Calculated properties

potassium cerium manganese oxide (K2CeMnO4) (P2/m, No. 10) | r²SCAN+U | shear modulus 39 GPa | Young's modulus 102 GPa
CsNH4O (P2_1/c, No. 14) | r²SCAN+rVV10 | bulk over shear modulus 1.97 | longitudinal sound speed 3.43 km/s | transverse sound speed 1.89 km/s | mean sound speed 2.10 km/s | Debye temperature 279 K | minimum lattice thermal conductivity 0.80 W/(m K)
Nb2Fe3Ge (P63/mmc) | r2SCAN | states at the Fermi level per eV per atom of its element (Nb 4d) 1.16 | states at the Fermi level per eV per atom of its element (Fe 3d) 0.65 | states at the Fermi level per eV per atom of its element (Ge 4s) 0.016 | states at the Fermi level per eV per atom of its element (Ge 4p) 0.15
rubidium iron selenide (RbFeSe2) (I-4m2, No. 119) | PBEsol (remark: not the ground state) | lowest optical phonon at the zone centre (negative if imaginary) 81.14 cm⁻¹
U2O3Cl4 (C2/m) | r²SCAN+rVV10 shifted to the HSE06 gap | onset of direct absorption at 1 per μm 3.43 eV | computed onset above band gap 0.05 eV | onset of direct absorption at 10 per μm 4.64 eV | direct absorption at 589 nm 0.00 per μm | efficiency of an ideal solar cell 0.5 μm thick by direct absorption 1.2 %
C3H10Br3HgN (P2_1/c, No. 14) | r²SCAN+rVV10 | energy above hull 70 meV/atom | cohesive energy 3.46 eV/atom | density 3.37 g/cm³ | formation energy with spin-orbit coupling -0.327 eV/atom
GeS (P4/m, No. 83) | r²SCAN+rVV10 | elastic constant (C16) 0.8 GPa
silver zirconium tungsten oxide (Ag2ZrWO6) (R3, No. 146) | r2SCAN | volume 13.7 Å³ per atom
lanthanum platinum gold silicide (La2Pt4AuSi3) (P-4m2, No. 115) | r2SCAN | unscreened plasma energy of free electrons 4.33 eV | least unscreened plasma energy over polarisations 2.67 eV | lowest plasmon 14.73 eV | plasmonic quality −ε1/ε2 at 633 nm 0.15 | sunlight absorbed by an opaque piece 43 % | daylight through a 10 nm film 34 %
V3Zn2N (P4132), (001) surface, 4.9 Å film | HISS | work function 3.98 eV
lanthanum indium bismuth selenide (LaIn2BiSe4) (P2/m, No. 10), neutral v_Se (next to 2 Bi, 3 In and 1 La), vs. pure elements, 32 atoms/cell | r²SCAN+SOC (remark: doubtful: it includes the strain energy of another functional's geometry) | defect formation energy 1.81 eV
intermetallic MgPt2In (P4/mmm, No. 123), Fe_Pt, site fraction 1/16 | vdW-DF-cx | density of states within about 0.4 eV of the Fermi level 0.364 states/eV per atom | spin polarisation near the Fermi level -12.26 % | net spin moment of the cell 1.738 μB | largest spin moment on one atom 2.200 μB
intermetallic SrLaBi (I4/mmm, No. 139) | r²SCAN+rVV10 | reflectance (450 nm) 40 % | reflectance (550 nm) 37 % | reflectance (633 nm) 34 % | reflectance (650 nm) 33 %
Nd2SiO4Se (Pbcm, No. 57), T/K = 300 | r2SCAN | median free path (heat carriers) 13 nm | median speed (heat carriers) 2.1 km/s | median lifetime (heat carriers) 6.1 ps
AlGeTe3 (P-31m) | r²SCAN+rVV10 | lattice thermal conductivity along a at 300 K by the Boltzmann equation in r2SCAN 5.03 W/(m K) | lattice thermal conductivity along b at 300 K by the Boltzmann equation in r2SCAN 5.03 W/(m K) | lattice thermal conductivity along c at 300 K by the Boltzmann equation in r2SCAN 1.05 W/(m K) | free path beyond which half of the heat is carried at 300 K by the Boltzmann equation in r2SCAN 43.7 nm | mean lattice thermal conductivity with one isotope of each element at 300 K by the Boltzmann equation in r2SCAN 3.77 W/(m K) | share of the heat-carrying phonons' scattering that is by four-phonon collisions at 300 K by the Boltzmann equation in r2SCAN 5.5 %
Na2ThAu2Se4 (C2/m) | PBEsol | computed band gap 0.00 eV
magnesium nickel fluoride (MgNiF4) (I4_1md, No. 109) | r²SCAN+U and HSE06 | elastic constant (C11) 228 GPa | elastic constant (C12) 23.6 GPa | elastic constant (C13) 80.9 GPa | elastic constant (C33) 211 GPa | elastic constant (C44) 50.3 GPa | elastic constant (C66) 18.9 GPa
rubidium silver telluride (RbAg3Te2) (C2/m, No. 12), (001) slab, Rb-terminated, with Te beneath | r²SCAN+rVV10 | tensile surface stress averaged over directions 0.0 N/m
Nb2PdAl3 (P63/mmc) | r2SCAN | colour CIELAB (L*) 79 | colour CIELAB (a*) -1 | colour CIELAB (b*) 2 | colour CIELAB (C*) 3
intermetallic SrZn2Ga6 (P4/mmm, No. 123) | r2SCAN | colour CIELAB (L*) 90 | colour CIELAB (a*) 0.00 | colour CIELAB (b*) -1 | colour CIELAB (C*) 1
CrPSeS3 (C2/m, No. 12) | HSE06 | computed least direct gap 2.36 eV
intermetallic Sc5Zr4Ag (P4/mmm, No. 123) | r2SCAN | interband ε2 (3 eV) 12 | interband ε2 (5 eV) 5.2
A15 RhV3 | PBEsol | resistivity at 300 K 29.2 μΩ cm
barium lanthanum selenide (BaLa2Se4) (I-42d, No. 122) | r²SCAN and r²SCAN+rVV10 | largest Pockels coefficient 1.16 pm/V | largest n3r 23.5 pm/V | largest n3r over the permittivity along the field 1.15 pm/V
intermetallic La2Au7Al12 (P-3, No. 147) | r2SCAN | states at the Fermi level per eV per atom of its element (La 5d) 0.57 | states at the Fermi level per eV per atom of its element (La 4f) 0.10 | states at the Fermi level per eV per atom of its element (Au 5d) 0.066 | states at the Fermi level per eV per atom of its element (Al 3p) 0.30
NdSO5H (P2_1/c, No. 14), O_i, at the allowed chemical potentials that minimize its formation energy | r²SCAN with HSE06 band edges | formation energy with Fermi level at valence band top (charge +2) 0.15 eV | formation energy with Fermi level at valence band top (charge +1) 1.21 eV | formation energy with Fermi level at valence band top (charge 0) 3.33 eV | formation energy with Fermi level at valence band top (charge -1) 6.83 eV | formation energy with Fermi level at valence band top (charge -2) 10.35 eV
rubidium potassium zinc chloride (RbKZn2Cl6) (C2/c, No. 15) | r²SCAN+rVV10 | quadrupole coupling size (K) 1.35 MHz | highest NQR line (K) 0.767 MHz | field gradient Vzz (Zn) 6.44 ×10²¹ V/m² | field gradient's asymmetry (Zn) 0.11 | quadrupole coupling size (Zn) 19.0 MHz | highest NQR line (Zn) 5.69 MHz
gallium aluminum antimonide (GaAlSb2) (P-4m2, No. 115) | DD-RSH-CAM with spin-orbit coupling | computed excess of the least direct gap over the band gap by DD-RSH-CAM 0.17 eV
MgGeAs2 (I-42d) | PET-MAD-S 1.6 (machine-learned potential) | lowest optical phonon at the zone centre (negative if imaginary) 79.20 cm⁻¹
lithium lanthanum technetium oxide (LiLa2TcO6) (P2_1/c, No. 14) | r2SCAN | nearest neighbours (Tc–O) 1.93 Å | nearest neighbours (Li–O) 2.08 Å | nearest neighbours (La–O) 2.40 Å
amorphous Hf63Ti19Al18 oxide | r²SCAN+rVV10 (remark: a learned potential made the glass) | density 7.642 g/cm³ | Young's modulus 138.179 GPa | mean coordination of the cations 6.010 | mean bond length 2.038 Å | formation energy -3.567 eV/atom
Ga2ZnSiAs4 (I-42m, No. 121), free carriers (electrons) | HSE06 + spin-orbit coupling | highest power factor over relaxation time (300 K) 17 ×10¹⁰ W/(m K² s) | highest power factor over relaxation time (600 K) 59 ×10¹⁰ W/(m K² s) | highest power factor over relaxation time (900 K) 110 ×10¹⁰ W/(m K² s)